With r2SCAN, we obtain for ordered PbZr₀.₅Ti₀.₅O₃ (Cm, #8) an energy harvesting figure of merit in the optimum orientation of 85.0 GPa.